| Crystal | Symmetry | Method | Absorption cross section per particle volume (C_abs/V) for a small sphere immersed in water, 400 to 700 nm [μm²/μm³] | Absorption cross section per particle volume (C_abs/V) for a small sphere immersed in water, 700 to 1350 nm [μm²/μm³] |
|---|---|---|---|---|
| Th2Al | I4/mcm | r²SCAN | 10 | 2.5 |
| SrCoGe2 | R-3m | r²SCAN | 21 | 7.3 |
| MgPt2Al9 | I41/amd | r²SCAN | 9.8 | 3.0 |
| Zn5GaAl6 | C2/m | r²SCAN | 4.1 | 1.3 |